We ran r²SCAN+rVV10 on Bi2KZn (I4/mmm, No. 139) and found that its unit cell volume (16 atoms) is 518.4 Å³ and its volume per atom is 32.40 Å³.

When Ca4SeSF4 (Cmmm) is calculated with r²SCAN+SOC, the unit cell volume is 339.5 Å³ and the number of formula units Z is 2.

We ran MS-PBEl on C3N3V2W4 (P3m1, No. 156) and found that its unit cell volume is 118.7 Å³ and its number of formula units Z is 1.

We ran r2SCAN on NO2SrTa (I4cm, No. 108) and found that its unit cell volume (20 atoms) is 264.8 Å³ and its volume per atom is 13.24 Å³.

We ran SCAN+rVV10 on HfLaOY2 (P4/mmm, No. 123) and found that its cell volume (Z = 1) is 115.1 Å³.

We ran r2SCAN on Mg2PbSSe2 (Cmc2_1, No. 36) and found that its unit cell volume (24 atoms) is 684.5 Å³ and its volume per atom is 28.52 Å³.

We ran r2SCAN on berlinite (AlPO4) (P3121) and found that its cell volume V is 232.7 Å³ and its number of atoms in the cell is 18.

We ran r2SCAN on CoPPd (P4/nmm, No. 129) and found that its volume of the conventional unit cell is 74.50 Å³ and its number of formula units Z is 2.

When CrPdRh6 (P4/mmm, No. 123) is calculated with r2SCAN (remark: doubtful), the unit-cell volume is 110.7 Å³ and the number of atoms in the cell is 8.

We ran SevenNet-0 (machine-learned potential) on GeSb2Se2Te2 (I-4m2, No. 119) and found that its unit cell volume (14 atoms) is 422.0 Å³.

When CaGaSiZn2 (I-4m2, No. 119) is calculated with PET-OMat-S (machine-learned potential), the volume of the conventional unit cell (Z = 2) is 189.9 Å³.

We ran HSEsol on AsHf (R3m, No. 160) and found that its unit cell volume (hexagonal axes, Z = 6) is 231.2 Å³.

When C15 TaV2 (Fd-3m) is calculated with r²SCAN+D4, the unit cell volume (Z = 8) is 356.2 Å³ and the volume per atom is 14.84 Å³.

When Ga2Lu6Ni (Immm, No. 71) is calculated with r2SCAN, the cell volume (36 atoms) is 843.1 Å³.

We ran PET-OMat-S (machine-learned potential) on FeLu3O6 (Cmc2_1, No. 36) and found that its conventional cell volume (40 atoms) is 504.7 Å³ and its volume per atom is 12.62 Å³.

When BaCrO5Si (C2/c, No. 15) is calculated with PBE+U, the volume of the unit cell is 416.3 Å³ and the number of atoms in the cell is 32.

When HfSiO4 (P-4m2) is calculated with PBE, the unit cell volume (Z = 1) is 62.29 Å³.

When C2WZr (P3m1, No. 156) is calculated with PBEsol, the unit cell volume (Z = 4) is 216.1 Å³.

When BaCaHP (P6_3mc, No. 186) is calculated with PBEsol, the cell volume (Z = 2) is 204.6 Å³ and the volume per atom is 25.57 Å³.

When Rh2Si (Pnma, No. 62) is calculated with PBEsol, the conventional cell volume (12 atoms) is 155.5 Å³.

We ran r²SCAN+rVV10 on CHf2N4W3 (P3m1, No. 156) and found that its unit cell volume (10 atoms) is 107.3 Å³ and its volume per atom is 10.73 Å³.

When MnFe3Si2 (P-3m1) is calculated with r2SCAN, the unit cell volume is 63.66 Å³ and the number of atoms in the cell is 6.

We ran r2SCAN on AgBa2In3Zn4 (P-4m2, No. 115) and found that its unit-cell volume (Z = 1) is 250.1 Å³.

When Cd5HgSe6 (P3m1, No. 156) is calculated with Stillinger-Weber (force field), the volume of the unit cell is 333.1 Å³ and the number of atoms in the cell is 12.